Compound; Space group; Method; Result
HfS₈W₂Zr; #12; r2SCAN; "unit cell volume (24 atoms) 489.2 Å³; volume per atom 20.38 Å³"
Al₂GaN₂P; #8; PET-OMAD-S (machine-learned potential); volume of the unit cell (Z = 2) 160.6 Å³
CrO₄Pt; #109; r2SCAN; conventional cell volume (24 atoms) 244.3 Å³
GeO₅Zn₃; #166; r2SCAN; conventional cell volume (hexagonal axes, Z = 24) 2218 Å³